Calculated properties

## orthorhombic hafnium niobium aluminum carbide Hf2NbAlC4 (Pmmm)
optPBE-vdW results
unit cell volume: 94.24 Å³
number of formula units Z: 1

## rhombohedral YBaB2O6 (R-3)
r²SCAN results
unit cell volume (hexagonal axes, 30 atoms): 430.4 Å³

## NaLaO2 (C2/m)
r²SCAN results
unit cell volume (Z = 6): 394.3 Å³

## hexagonal molybdenum vanadium carbide MoVC2 (P63/mmc)
PET-OMat-S (machine-learned potential) results
unit cell volume: 79.02 Å³
number of atoms in the cell: 8

## rhombohedral Ho4BS3 (R-3m)
LDA results
unit cell volume (hexagonal axes): 456.0 Å³
number of formula units Z: 3

## hexagonal Ir-Co-Al compound Ir3Co3Al2 (P-6m2)
SevenNet-l3i5 (machine-learned potential) results
unit cell volume (Z = 1): 104.1 Å³

## A15 Nb3Ga (Pm-3n)
PBEsol results
unit cell volume: 134.1 Å³
number of atoms in the cell: 8

## tetragonal copper manganese antimonide Cu3MnSb2 (P4mm)
PBE results
unit cell volume (6 atoms): 102.9 Å³

## GaAlP2 (Pmc21)
r²SCAN results
unit cell volume (8 atoms): 163.4 Å³

## monoclinic La-Ni-In compound La3Ni3In8 (C2/m)
r²SCAN results
unit cell volume: 640.9 Å³
number of atoms in the cell: 28
volume per atom: 22.89 Å³

## cubic Cr-Ir compound CrIr3 (Pm-3m)
r²SCAN results
unit cell volume: 55.12 Å³
number of formula units Z: 1
volume per atom: 13.78 Å³

## CuGeBiTe (R3m)
PBEsol results
unit cell volume (hexagonal axes): 335.4 Å³
number of formula units Z: 3

## MgZrSb (P4/nmm)
PET-OMAD-S (machine-learned potential) results
unit cell volume: 136.4 Å³
number of atoms in the cell: 6

## TaTiSi (P-62m)
PET-OMat-S (machine-learned potential) results
unit cell volume: 142.3 Å³
number of formula units Z: 3
volume per atom: 15.81 Å³

## BaH2SI2 (Pnma)
r2SCAN+rVV10 results
unit cell volume (24 atoms): 669.4 Å³

## orthorhombic Pt-Pd-Cd compound Pt2Pd2Cd (Immm)
r²SCAN results
unit cell volume: 158.0 Å³
number of atoms in the cell: 10
volume per atom: 15.80 Å³

## orthorhombic thallium manganese hafnium fluoride TlMnHfF7 (Cmcm)
PBE+U results
unit cell volume (40 atoms): 627.6 Å³

## Hf2CoNi3Si4 (C222)
MACE-MPA-0 (machine-learned potential) results
unit cell volume (20 atoms): 272.1 Å³

## triclinic francium tin telluride FrSnTe3 (P-1)
PET-MAD-S 1.6 (machine-learned potential) results
unit cell volume (Z = 2): 451.7 Å³
volume per atom: 45.17 Å³

## Mg3NSb (Pm-3m)
HSE06 results
unit cell volume: 81.59 Å³
number of atoms in the cell: 5

## monoclinic Cu-Sn compound Cu5Sn (C2/m)
N12 results
unit cell volume (12 atoms): 159.1 Å³

## monoclinic indium gallium nitride In3GaN4 (Pm)
PBEsol results
unit cell volume (8 atoms): 115.0 Å³

## Co3Ni2 (P4/mmm)
EAM (force field) results
unit cell volume: 110.5 Å³
number of atoms in the cell: 10

## Pt3Pd (Pm-3m)
PBEsol results
unit cell volume (4 atoms): 59.52 Å³

## orthorhombic perovskite RhSrO3
r²SCAN results
unit cell volume (20 atoms): 242.6 Å³

## Ga4N3P (P3m1)
GFN1-xTB (tight binding) results
unit cell volume (8 atoms): 124.5 Å³
volume per atom: 15.56 Å³

## tetragonal lithium gallium sulfide LiGaS2 (P-4m2)
rSCAN results
unit cell volume (4 atoms): 78.51 Å³

## tetragonal potassium uranium oxide K2UO4 (I4/mmm)
SevenNet-0 (machine-learned potential) results
unit cell volume: 255.2 Å³
number of formula units Z: 2

## monoclinic La6Sb2BiAs3 (C2)
HSE06 results
unit cell volume: 777.5 Å³
number of formula units Z: 2

## cubic Sc4As3P (Pm-3m)
LDA results
unit cell volume: 150.8 Å³
number of formula units Z: 1

## rock-salt ZrN
vdW-DF2 results
unit cell volume: 102.8 Å³
number of formula units Z: 4
volume per atom: 12.85 Å³

## rhombohedral La-Pd-Au-Ag compound LaPdAuAg (R3m)
r2SCAN+SOC results
unit cell volume (hexagonal axes): 267.0 Å³
number of formula units Z: 3
volume per atom: 22.25 Å³